compound; functional; remark; result
Ni3In7 with Au substituted for 1 of the 6 Ni atoms and Bi for 6 of the 14 In atoms; r2SCAN; it fails the test of stability; "volume change on formation from the elements -10.8 %; heat of formation 0.00965 eV/atom; decomposition energy (compound minus competing phases) 0.18 eV/atom"
pure CuGa2; r2SCAN; -; "volume change on formation from the elements -8.57 %; heat of formation -22.68 kJ/mol; decomposition energy (compound minus competing phases) -6.3 kJ/mol; Young's modulus (Y) 113 GPa; bulk modulus 95 GPa; isotropic shear modulus G 43 GPa"